DFT results

Within DFT (r2SCAN), Ba2MnReO6 (space group Fm-3m) is found to have an absolute ratio of negative- to positive-Grüneisen mode contributions to thermal expansion at 300 K, calculated with r²SCAN of 2 % and a direction-averaged CLTE at 300 K (full QHA with r2SCAN) of 11.8 ppm/K.